Simulation summary

Formula, Space group, System, Theory, Result
bismuth aluminum selenide (BiAl₂Se₄), "P4/nnc, no. 126", -, HSE06 hybrid DFT, theoretical Eg 3.02 eV
intermetallic TiNbVW, "F4̄3m, no. 216", ε_biax = +1.5% in the (001) plane, optB88-vdW, theoretical Eg 0.00 eV
manganese platinum germanide (MnPt₆Ge), "P4/mmm, no. 123", -, r2SCAN meta-GGA, main component Vzz of the EFG tensor at Mn 0.13 ×10²¹ V/m²; electric field gradient asymmetry η at the manganese nucleus 0.90; abs(CQ) for Mn 1.06 MHz; position of the highest-frequency peak in the manganese NQR spectrum 0.285 MHz; main component Vzz of the EFG tensor at Ge 0.13 ×10²¹ V/m²; electric field gradient asymmetry η at the germanium nucleus 0.28
CaNO₂Ta, "P4mm, no. 99", -, SevenNet-l3i5 (machine-learned potential), lowest zone-centre optic mode frequency (negative when imaginary) 82.27 1/cm
rhodium sulfide (Rh₃S₈), "P2₁/c, no. 14", -, r2SCAN meta-GGA, plasma frequency ωp 1.63 eV; rms Fermi velocity ⟨v_F²⟩^(1/2) 2.29 ×10⁵ m/s; λ × ρ0 47.5 ×10⁻¹⁶ Ω m²; minimum plasma frequency 1.33 eV; maximum plasma frequency 1.79 eV; figure of merit ρλ along the optimal transport axis 42.5 ×10⁻¹⁶ Ω m²
Bi6AuO12, R-3, -, r2SCAN meta-GGA, Bader partial charge averaged over Bi sites 2.00 e; Bader partial charge averaged over Au sites 1.70 e; Bader partial charge averaged over O sites -1.14 e
BaPd4Ga8, I4/mmm, -, r2SCAN meta-GGA, abs(CQ) for Pd 52.1 MHz; position of the highest-frequency peak in the palladium NQR spectrum 15.0 MHz
intermetallic YMg₃Ag₄, "P4/mmm, no. 123", -, r2SCAN meta-GGA, C11 119 GPa; C12 28.8 GPa; C13 58.5 GPa; C33 92.5 GPa; C44 37.7 GPa; C66 18.4 GPa